Simulation summary

GGA-PBEsol gives TiZrN$_{2}$ in #187 a unit cell volume of 42.21 Å³ and a number of formula units Z of 1.
r²SCAN gives Ba24Zr5RuO36 in P-3 a unit cell volume (66 atoms) of 1203 Å³.
r²SCAN gives SmIn2Bi in P4/mmm a unit cell volume (4 atoms) of 108.9 Å³.
r²SCAN+rVV10 gives Ga3Te2 in P63/mmc a unit cell volume (Z = 2) of 276.1 Å³.
r²SCAN gives ZrWRe in #74 a unit cell volume (12 atoms) of 215.3 Å³ and a volume per atom of 17.94 Å³.
SevenNet-l3i5 (machine-learned potential) gives HgTl$_{2}$PbBr$_{4}$ in #12 (remark: doubtful: it relaxed to a cell whose proportions differ from the given one's by over 8%) a unit cell volume of 621.5 Å³ and a number of atoms in the cell of 16.
SCAN gives α-caesium lead iodide in #221 a unit cell volume (5 atoms) of 252.3 Å³.
DFT-LDA gives Cs$_{2}$TaOBr$_{5}$ in #107 a unit cell volume of 535.4 Å³ and a number of atoms in the cell of 18.
r²SCANh predicts that wurtsalt ZnZrN$_{2}$ has a unit cell volume of 48.92 Å³ and a number of atoms in the cell of 4.
r²SCAN+rVV10 predicts that RbPbBr$_{3}$ (rubidium lead tribromide) in #63 has a unit cell volume (Z = 4) of 707.8 Å³.
AM05 gives Sc$_{2}$O$_{3}$ (scandium(III) oxide) in #194 a unit cell volume (10 atoms) of 121.5 Å³.
GGA-PBEsol gives Zr$_{2}$HfGa$_{5}$ in #107 a unit cell volume of 278.0 Å³ and a number of formula units Z of 2.
r²SCAN+rVV10 gives NbNi$_{2}$ in #71 a unit cell volume of 76.30 Å³ and a number of formula units Z of 2.
r²SCAN predicts that Pb8Sn2S8TeSe in Amm2 has a unit cell volume (40 atoms) of 1106 Å³.
GGA-PBEsol predicts that InSbO$_{4}$ (indium antimonate) in #12 has a unit cell volume of 342.2 Å³, a number of formula units Z of 4 and a volume per atom of 14.26 Å³.
r²SCAN predicts that Cd$_{2}$SnPbP$_{3}$Sb in #1 has a unit cell volume (Z = 1) of 227.3 Å³ and a volume per atom of 28.41 Å³.
HSE gives TiCuZnIn in #216 a unit cell volume (Z = 4) of 254.3 Å³.
HSE predicts that NaO (sodium peroxide) in #71 has a unit cell volume (8 atoms) of 104.7 Å³ and a volume per atom of 13.08 Å³.
r²SCAN predicts that Ti$_{4}$AlAs in #97 has a unit cell volume (12 atoms) of 195.4 Å³ and a volume per atom of 16.28 Å³.
r²SCAN predicts that Cs$_{2}$PtH$_{6}$ in #225 has a unit cell volume of 722.0 Å³ and a number of formula units Z of 4.
PET-OMAD-S (machine-learned potential) gives CaZn$_{2}$Sb$_{2}$ in #164 a unit cell volume (Z = 1) of 123.4 Å³.
r²SCAN+rVV10 predicts that HfBe$_{12}$ in #139 has a unit cell volume (26 atoms) of 231.7 Å³.
GGA-PBEsol gives PbGe$_{4}$S$_{2}$Te$_{3}$ in #8 a unit cell volume (20 atoms) of 493.0 Å³ and a volume per atom of 24.65 Å³.
r²SCAN gives NaMgSCl$_{7}$ in #146 a unit cell volume (hexagonal axes, 30 atoms) of 1007 Å³.